Calculated properties

With r2SCAN+rVV10, we obtain for tetragonal Ta5Si3(101)/orthorhombic Sr2Sn(100) (remark: this method failed a lab check: work of separation) a work of separation of 1.79 J m-2.
With r2SCAN, we obtain for trigonal LiCaPt2Si2 (P-3m1, #164) a quadrupole asymmetry parameter for silicon of 0.00.
Calculations on tetragonal V2CrZn (P4/mmm, #123) with r2SCAN yield a cell volume per atom of 12.9 Å^3/atom.
With r2SCAN+rVV10, we obtain for Ac2SiBr2 (P-3m1) a C11 of 67.8 GPa, a C12 of 23.5 GPa, a C13 of 18.5 GPa, a C33 of 21.9 GPa, a C44 of 16.1 GPa and a C14 of -1.5 GPa.
Calculations on tetragonal Hf2FeC2 (I4/mmm, #139) (double counting: fixed, bands: pbesol, kelvin: 600) with PBEsol+DMFT at 600 K with a fixed double counting, paramagnetic yield a band gap of the paramagnetic state from DMFT of 0.0 eV, a DMFT long-time local moment along one axis in the paramagnetic state, maximum over sites of 1.93 Bohr magnetons and a maximum instantaneous local moment along a single axis (DMFT) of 2.38 Bohr magnetons.
Calculations on orthorhombic LaPt (Cmcm, #63) with r2SCAN yield a room-temperature resistivity of 18.0 uOhm cm.
With PBEsol, we obtain for orthorhombic Ba2PbF6 (Immm, #71) (-0.8% biaxial strain in the (010) plane) a minimum optical phonon frequency ω_min at the Γ point (imaginary modes negative) of 46.90 1/cm.
With r2SCAN+U, we obtain for Cs2LaNp3O12 (C2/m) a main component Vzz of the EFG tensor at Cs of 0.102 ×10²¹ V/m², a quadrupole asymmetry parameter for cesium of 0.30, a magnitude of the Cs quadrupole coupling constant of 0.0085 MHz, a highest NQR transition frequency for Cs of 0.0018 MHz, a main component Vzz of the EFG tensor at La of 14.9 ×10²¹ V/m² and a quadrupole asymmetry parameter for lanthanum of 0.11.
Calculations on tetragonal ZnInAlS4 (I-4, #82) with r2SCAN yield a largest longitudinal piezoelectric stress constant of 0.27 C/m², a maximum longitudinal piezoelectric strain constant of 3.7 pC/N, a largest piezoelectric shear constant d of 6.7 pC/N, a hydrostatic d coefficient magnitude of 0.0 pC/N, a piezoelectric voltage constant g33 maximized over crystal orientation of 49.3 mV m/N and a highest electromechanical coupling constant K² (thickness mode) of 1.0 %.
Calculations on triclinic C14H9F3N3 (P-1, #2) with r2SCAN+rVV10 shifted to the HSE06 gap yield a calculated blueshift of the absorption onset from the bandgap of 0.03 eV, a photon energy at which the direct absorption coefficient reaches 10 μm⁻¹ of 3.29 eV, a 589 nm absorption coefficient due to k-conserving transitions of 0.00 per μm and an ideal solar conversion efficiency of a 0.5 micron thick PV cell without phonon-assisted absorption of 4.5 %.
Calculations on rhombohedral Ca2Pd3Au (R-3m, #166) with r2SCAN yield a Drude plasma energy ħΩ_p of 4.26 eV, an rms band velocity at the Fermi level of 5.94 ×10⁵ m/s, an interconnect figure of merit ρλ of 17.2 ×10⁻¹⁶ Ω m², an ωp,min of 3.90 eV, a highest plasma frequency ωp in any direction of 4.89 eV and an electrical resistivity times electron mean free path (ρ·λ) for transport along the best axis of 13.7 ×10⁻¹⁶ Ω m².
Calculations on tetragonal Ir2PtB2 (I4/mmm, #139) with r2SCAN yield a Fermi-level DOS including spin-orbit effects of 0.40 per eV per atom and a cohesive energy with SOC of 6.26 eV per atom.